With r2SCAN meta-GGA, we obtain for CsZnInCl6 (cesium zinc indium chloride) (space group P312, trigonal) a volume of the unit cell of 287.7 Å³, a number of atoms in the cell of 9 and a volume per atom of 31.97 Å³.
Calculations on NbTiWCo intermetallic (space group P4mm, tetragonal) with DFT (PBEsol) yield a volume of the conventional unit cell (4 atoms) of 58.79 Å³.
With PET-OMat-S (machine-learned potential), we obtain for InPdAu6 (space group I4/mmm) a cell volume of 287.3 Å³ and a number of atoms in the cell of 16.
With r2SCAN meta-GGA, we obtain for Ti2S3 (titanium sulfide) (space group C2/m, monoclinic) a cell volume V (Z = 4) of 349.6 Å³.
With r²SCAN+rVV10, we obtain for CsNaBa2I4 (cesium sodium barium iodide) (space group P21/c, monoclinic) a unit-cell volume of 1413 Å³, a number of formula units Z of 4 and a volume per atom of 44.17 Å³.
With HSE06 hybrid DFT, we obtain for MgHgCd6S4Se4 (space group Pm, monoclinic) a unit cell volume (16 atoms) of 431.0 Å³ and a volume per atom of 26.94 Å³.
With r2SCAN meta-GGA, we obtain for MgPtNiAl intermetallic (space group F-43m, cubic) a conventional cell volume (16 atoms) of 219.9 Å³.
Calculations on ScP3O8F2 (space group C2, monoclinic) with r2SCAN meta-GGA yield a unit cell volume (28 atoms) of 521.6 Å³.